DFT results

Task: estimate the r²SCAN result for Ag1 Cu1 Sc1 (space group P4/nmm, no. 129).
Answer: shortest Sc–Cu distance 2.65 angstrom and nearest-neighbour Ag–Ag distance 2.86 angstrom